* monoclinic CdCu2SiTeSe3 in No. 8, Li atom occupying a Cd lattice site (Li_Cd), in the growth that favours it most: r2SCAN with HSE06 band edges charge-state 0 formation energy (E_F at the VB maximum) 0.67 eV, charge-state -1 formation energy (E_F at the VB maximum) 0.72 eV